* film of I4̄2d SiO₂(001) (distorted by relaxation) on Fm3̄m HfN(100): r2SCAN+rVV10 (remark: an idealized interface; this method failed its lab check) inverse interface capacitance with frozen ions 3.9 m²/F, added equivalent oxide thickness with frozen ions 1.3 Å
* film of P4/nmm LaOF(100) on single-layer WSe₂: r2SCAN+rVV10 (remark: an idealized interface; this method failed its lab check) inverse interface capacitance with frozen ions 7.7 m²/F, added equivalent oxide thickness with frozen ions 2.6 Å